Calculated properties

1. ZrMoN2 (P-3m1), on the lattice of TiMoN2: TPSS near-Fermi-level density of states (DOS, window half-width ≈ 0.2 eV) 0.281 states/eV per atom, mean Fermi speed 3.880 10⁵ m/s
2. Pt (platinum): r2SCAN meta-GGA near-Fermi-level density of states (DOS, window half-width ≈ 0.2 eV) 1.759 states/eV per atom, mean Fermi speed 4.320 10⁵ m/s, direction-averaged Drude plasma frequency 8.848 eV, ρ × λ (directional average) 3.603 10⁻¹⁶ Ω m²; vs measured: plasma energy = 6.6 eV (300 K, infrared Drude fit)
3. Li9Al4 (P-1, #2), (110) face, film thickness 4.3 Å: DFT (PBE) near-Fermi-level density of states (DOS, window half-width ≈ 0.2 eV) 0.436 states/eV per atom
4. rock-salt ScAs (Fm-3m), +2% biaxial strain in the (001) plane, other dimensions held: r2SCAN meta-GGA near-Fermi-level density of states (DOS, window half-width ≈ 0.2 eV) 0.106 states/eV per atom, direction-averaged Drude plasma frequency 2.357 eV, unscreened plasma energy in the basal plane 2.317 eV, Drude plasma energy ħω_p along the c axis 2.433 eV, ρ × λ (directional average) 60.04 10⁻¹⁶ Ω m², ρ0λ within the basal plane 61.72 10⁻¹⁶ Ω m²